First-principles data

When PtPd5As [P4/mmm, #123] is calculated with LDA, the cell volume is 105.0 Å³, the number of formula units Z is 1 and the volume per atom is 15.00 Å³.
We ran TPSS on CoV2 [Fm-3m, #225] and found that its conventional cell volume (Z = 4) is 166.5 Å³.
We ran HSE06 on Cs2RuBr5Cl [I4mm, #107] and found that its unit cell volume is 649.2 Å³ and its number of atoms in the cell is 18.
We ran optB88-vdW on ZrCl4 [P2/c, #13] and found that its unit-cell volume (Z = 2) is 269.9 Å³.
We ran r2SCAN on HfFe2Pd9 [P-3m1, #164] (remark: not the ground state) and found that its cell volume is 179.0 Å³, its number of atoms in the cell is 12 and its volume per atom is 14.91 Å³.
We ran HSE06+D3 on HgPO2I [P2_1/m, #11] and found that its unit-cell volume is 212.0 Å³, its number of formula units Z is 2 and its volume per atom is 21.20 Å³.
We ran PBE+U on Sr3YNiO6 [R-3c, #167] and found that its unit-cell volume (hexagonal axes, 66 atoms) is 948.4 Å³.
We ran SevenNet-l3i5 (machine-learned potential) on Ba2SrNb3O9 [Cmmm] and found that its conventional cell volume is 423.9 Å³, its number of atoms in the cell is 30 and its volume per atom is 14.13 Å³.
We ran r²SCAN+rVV10 on NaOH·2H2O [Cm] and found that its unit cell volume (18 atoms) is 162.0 Å³.
When β-SrCN2 [R-3m] is calculated with vdW-DF2, the volume of the conventional unit cell (hexagonal axes, Z = 3) is 215.2 Å³.
When Na2HgSiS4 [I-42m, #121] is calculated with PBEsol, the volume of the conventional unit cell is 384.3 Å³ and the number of formula units Z is 2.
When RhZn2Ga [P63/mmc] is calculated with PBEsol, the unit cell volume (Z = 2) is 119.3 Å³ and the volume per atom is 14.91 Å³.
When TaW3Mo3Al [R3, #146] is calculated with PET-OMAD-S (machine-learned potential), the unit-cell volume (hexagonal axes) is 377.2 Å³, the number of atoms in the cell is 24 and the volume per atom is 15.72 Å³.
When Gd3AlN [Pm-3m, #221] is calculated with r2SCAN, the cell volume (Z = 1) is 112.8 Å³.
We ran AM05 on NaO [P42/mmc] and found that its unit-cell volume (4 atoms) is 66.90 Å³.
We ran r²SCAN+rVV10 on TiMn2 Laves phase and found that its unit cell volume is 167.3 Å³, its number of formula units Z is 4 and its volume per atom is 13.94 Å³.
When AgPS3 [C2/m, #12] is calculated with r²SCAN+rVV10, the unit-cell volume is 419.6 Å³ and the number of formula units Z is 4.
When SnGe3Se2Te2 [Cm] is calculated with SG4, the cell volume V is 393.3 Å³ and the number of formula units Z is 2.
When Gd3GaO [Pm-3m, #221] is calculated with r2SCAN, the cell volume V is 107.5 Å³ and the number of formula units Z is 1.
When BaTe3 [P-42_1m, #113] is calculated with PBE0, the volume of the conventional unit cell (Z = 2) is 286.1 Å³.
We ran rev-vdW-DF2 on TlPbI3 [Cmcm, #63] and found that its cell volume V is 822.2 Å³ and its number of formula units Z is 4.
When In4AsP2Te [Cmmm, #65] is calculated with rev-vdW-DF2, the conventional cell volume (16 atoms) is 388.5 Å³.
When TaVGe [Pnma, #62] is calculated with MACE-MPA-0 (machine-learned potential), the volume of the conventional unit cell (Z = 4) is 181.4 Å³.
We ran r2SCAN on HgPbSeTe [R3m, #160] and found that its cell volume V (hexagonal axes, 12 atoms) is 447.7 Å³ and its volume per atom is 37.31 Å³.
We ran MACE-MPA-0 (machine-learned potential) on CrFeB8 [P2/m, #10] and found that its unit cell volume is 72.93 Å³ and its number of atoms in the cell is 10.
When Sn3ZnN2 [P63/mmc] is calculated with r2SCAN, the volume of the unit cell is 200.9 Å³ and the number of atoms in the cell is 12.
When ZrVI6 [P-31m, #162] is calculated with r²SCAN+D3(BJ) (remark: not the ground state), the unit cell volume is 303.9 Å³ and the number of atoms in the cell is 8.
When CdBiSb [P3m1, #156] is calculated with PBEsol, the conventional cell volume (3 atoms) is 85.70 Å³ and the volume per atom is 28.57 Å³.
When Sc2S [P6_3mc, #186] is calculated with r2SCAN, the unit-cell volume is 124.2 Å³ and the number of formula units Z is 2.
We ran HSEsol on ZrSi3CGe3 [Pmm2, #25] and found that its volume of the conventional unit cell is 153.9 Å³ and its number of formula units Z is 1.
We ran PBEsol on SrCaZr2O6 [P4/mmm, #123] and found that its unit cell volume is 138.6 Å³, its number of formula units Z is 1 and its volume per atom is 13.86 Å³.
We ran r2SCAN on Ti2MnCo3Sb3 [Imm2, #44] and found that its unit cell volume (18 atoms) is 301.5 Å³ and its volume per atom is 16.75 Å³.